{"formula": "RhClF₈", "sg": "P-1, #2", "xc": "r2SCAN+rVV10 shifted to the HSE06 gap", "real part of the refractive index at 589 nm with the electric field 15° off the b axis": 1.75, "refractive index n at 24° from [100] (λ = 589 nm)": 1.92, "RI at 589 nm (9° from the c axis)": 2.02}